Task: estimate the PBEsol, harmonic, at constant volume result for KH₄F₅ in P422.
Answer: constant-volume heat capacity at 298 K (PBEsol, harmonic approximation) 159 J/(mol K)

Q: What does PBEsol, harmonic, at constant volume give for Li3BO3 in P63/m?
A: The constant-volume heat capacity at 298 K (PBEsol, harmonic approximation) is 112.0 J/(mol K).